First-principles data

tetragonal Zn4BeSe5 (space group I-4) | PBEsol | unit cell volume (Z = 2) 422.4 Å³
tetragonal Au2LaGeSi (space group I4mm) | SevenNet-l3i5 (machine-learned potential) | unit cell volume (10 atoms) 207.4 Å³
orthorhombic TiZrO4 (space group Pmc2_1) | PBEsol | unit cell volume 153.9 Å³ | number of atoms in the cell 12
B2 RuZr (space group Pm-3m) | LDA | unit cell volume 32.88 Å³ | number of formula units Z 1 | volume per atom 16.44 Å³
hexagonal HfSe (space group P6_3/mmc) | r2SCAN | unit cell volume (Z = 2) 76.81 Å³
trigonal Al2Pt2PdLa (space group P-3m1) | r2SCAN | unit cell volume (Z = 1) 112.6 Å³
orthorhombic Te2SeO7 (space group Pmn2_1) | r2SCAN | unit cell volume 313.2 Å³ | number of atoms in the cell 20 | volume per atom 15.66 Å³
tetragonal Au2V (space group I4/mmm) | HSE06 (remark: not the ground state) | unit cell volume 103.3 Å³ | number of atoms in the cell 6
LaIrO3 (space group Pnma) | r2SCAN | unit cell volume (20 atoms) 254.6 Å³ | volume per atom 12.73 Å³
Ge (space group I4/mmm) | GFN1-xTB (tight binding) | unit cell volume 204.0 Å³ | number of atoms in the cell 8
Ti3Ni3Ge2Si (space group Imm2) | SevenNet-l3i5 (machine-learned potential) | unit cell volume (18 atoms) 263.7 Å³
tetragonal NbTi3N4 (space group I4/mmm) | r2SCAN | unit cell volume 157.1 Å³ | number of formula units Z 2